At the r2SCAN + SOC level, CsKNaH3 [P21/m, #11] shows a valence-band spin splitting Δv of 0.00 meV, a k-linear spin-splitting coefficient of the valence band of 0.00 eV Å, a conduction-band spin splitting of 0.00 meV and a coefficient α of the linear-in-k spin splitting in the conduction band of 0.00 eV Å.
According to r2SCAN + SOC, C8H7ClO2 [P21/c, #14] has a valence-band spin splitting Δv of 0.00 meV, a k-linear spin-splitting coefficient of the valence band of 0.00 eV Å, a conduction-band spin splitting of 0.00 meV and a coefficient α of the linear-in-k spin splitting in the conduction band of 0.00 eV Å.
At the r2SCAN + SOC level, NbFeAs [F-43m, #216] shows a valence-band spin splitting Δv of 0.00 meV and a conduction-band spin splitting of 0.00 meV.
According to r2SCAN + SOC, C14H6N2O4 [P-1] has a valence-band spin splitting Δv of 0.00 meV, a k-linear spin-splitting coefficient of the valence band of 0.00 eV Å, a conduction-band spin splitting of 0.00 meV and a coefficient α of the linear-in-k spin splitting in the conduction band of 0.00 eV Å.
According to r2SCAN + SOC, C8H20N6O4S2 [P-1, #2] has a valence-band spin splitting Δv of 0.00 meV, a k-linear spin-splitting coefficient of the valence band of 0.00 eV Å, a conduction-band spin splitting of 0.00 meV and a coefficient α of the linear-in-k spin splitting in the conduction band of 0.00 eV Å.
At the r2SCAN + SOC level, Cs3Sr2Br7 [I4/mmm] shows a valence-band spin splitting Δv of 0.00 meV, a k-linear spin-splitting coefficient of the valence band of 0.00 eV Å, a conduction-band spin splitting of 0.00 meV and a coefficient α of the linear-in-k spin splitting in the conduction band of 0.00 eV Å.
At the r2SCAN + SOC level, monoclinic GeP shows a valence-band spin splitting Δv of 0.00 meV, a k-linear spin-splitting coefficient of the valence band of 0.00 eV Å, a conduction-band spin splitting of 0.00 meV and a coefficient α of the linear-in-k spin splitting in the conduction band of 0.00 eV Å.
At the r2SCAN + SOC level, C16H11F3N2O3 [P-1, #2] shows a valence-band spin splitting Δv of 0.00 meV, a k-linear spin-splitting coefficient of the valence band of 0.00 eV Å, a conduction-band spin splitting of 0.00 meV and a coefficient α of the linear-in-k spin splitting in the conduction band of 0.00 eV Å.
At the r2SCAN + SOC level, SrGeO2S [Cmcm, #63] shows a valence-band spin splitting Δv of 0.00 meV, a k-linear spin-splitting coefficient of the valence band of 0.00 eV Å, a conduction-band spin splitting of 0.00 meV and a coefficient α of the linear-in-k spin splitting in the conduction band of 0.00 eV Å.
According to r2SCAN + SOC, rhombohedral AgBiSe2 [R-3m, #166] has a valence-band spin splitting Δv of 0.00 meV, a k-linear spin-splitting coefficient of the valence band of 0.00 eV Å, a conduction-band spin splitting of 0.00 meV and a coefficient α of the linear-in-k spin splitting in the conduction band of 0.00 eV Å.
According to r2SCAN + SOC, Y6UO12 [R-3, #148] has a valence-band spin splitting Δv of 0.00 meV, a k-linear spin-splitting coefficient of the valence band of 0.00 eV Å, a conduction-band spin splitting of 0.00 meV and a coefficient α of the linear-in-k spin splitting in the conduction band of 0.00 eV Å.
At the r2SCAN + SOC level, C24H26N8 [P-1, #2] shows a valence-band spin splitting Δv of 0.00 meV, a k-linear spin-splitting coefficient of the valence band of 0.00 eV Å, a conduction-band spin splitting of 0.00 meV and a coefficient α of the linear-in-k spin splitting in the conduction band of 0.00 eV Å.
At the r2SCAN + SOC level, LaSiBO5 stillwellite [P3121, #152] shows a valence-band spin splitting Δv of 0.00 meV and a conduction-band spin splitting of 14 meV.
According to r2SCAN + SOC, Cs2Sn2Ge2O7 [P-3m1, #164] has a valence-band spin splitting Δv of 0.00 meV, a k-linear spin-splitting coefficient of the valence band of 0.00 eV Å, a conduction-band spin splitting of 0.00 meV and a coefficient α of the linear-in-k spin splitting in the conduction band of 0.00 eV Å.
At the r2SCAN + SOC level, Na2Ba6Nb2O9(PO4)2 [P-3m1, #164] shows a valence-band spin splitting Δv of 0.00 meV, a k-linear spin-splitting coefficient of the valence band of 0.00 eV Å, a conduction-band spin splitting of 0.00 meV and a coefficient α of the linear-in-k spin splitting in the conduction band of 0.00 eV Å.
According to r2SCAN + SOC, C4H4O4Br2 [C2/c, #15] has a valence-band spin splitting Δv of 0.00 meV, a k-linear spin-splitting coefficient of the valence band of 0.00 eV Å, a conduction-band spin splitting of 0.00 meV and a coefficient α of the linear-in-k spin splitting in the conduction band of 0.00 eV Å.